Simulation summary

Ca2SrGeO (space group P4/mmm, no. 123) | r2SCAN | energy above hull (E_hull): 63 meV/atom | cohesive energy: 4.20 eV/atom | total DOS at the Fermi energy: 0.005 per eV per atom | Sommerfeld constant without mass enhancement: 0.060 mJ/(mol K²) | calculated density: 3.79 g cm⁻³
Ni9MoMg2 (space group R3m, no. 160) | r2SCAN | energy above hull (E_hull): 51 meV/atom | cohesive energy: 4.29 eV/atom | total DOS at the Fermi energy: 0.65 per eV per atom | Sommerfeld constant without mass enhancement: 18.5 mJ/(mol K²) | calculated density: 8.00 g cm⁻³
Chevrel-phase Mo6TlS8 | r2SCAN | energy above hull (E_hull): 35 meV/atom | cohesive energy: 4.74 eV/atom | total DOS at the Fermi energy: 0.67 per eV per atom | Sommerfeld constant without mass enhancement: 23.9 mJ/(mol K²) | calculated density: 5.86 g cm⁻³ | formation energy per atom including spin-orbit coupling: -0.760 eV/atom
Zn4LaSr (space group Pmmm, no. 47) | r2SCAN | energy above hull (E_hull): 23 meV/atom | cohesive energy: 2.24 eV/atom | total DOS at the Fermi energy: 0.89 per eV per atom | Sommerfeld constant without mass enhancement: 12.54 mJ/(mol K²) | calculated density: 5.63 g cm⁻³
Sn4Au2Pt (space group C2/m, no. 12) | r2SCAN | energy above hull (E_hull): 58 meV/atom | cohesive energy: 3.86 eV/atom | total DOS at the Fermi energy: 0.40 per eV per atom | Sommerfeld constant without mass enhancement: 6.65 mJ/(mol K²) | calculated density: 10.94 g cm⁻³ | formation energy per atom including spin-orbit coupling: -0.205 eV/atom
Sn2Rh3Ba (space group P6/mmm, no. 191) | r2SCAN | energy above hull (E_hull): 0.0 meV/atom | cohesive energy: 4.74 eV/atom | total DOS at the Fermi energy: 0.35 per eV per atom | Sommerfeld constant without mass enhancement: 4.92 mJ/(mol K²) | calculated density: 8.98 g cm⁻³ | formation energy per atom including spin-orbit coupling: -0.587 eV/atom
V8O15 (space group P-1) | r2SCAN | energy above hull (E_hull): 1 meV/atom | cohesive energy: 6.13 eV/atom | total DOS at the Fermi energy: 0.27 per eV per atom | Sommerfeld constant without mass enhancement: 14.7 mJ/(mol K²) | calculated density: 4.71 g cm⁻³
Ca3Cu4Sn4 (space group Immm) | r2SCAN | energy above hull (E_hull): 39 meV/atom | cohesive energy: 3.56 eV/atom | total DOS at the Fermi energy: 0.46 per eV per atom | Sommerfeld constant without mass enhancement: 11.9 mJ/(mol K²) | calculated density: 5.99 g cm⁻³ | formation energy per atom including spin-orbit coupling: -0.391 eV/atom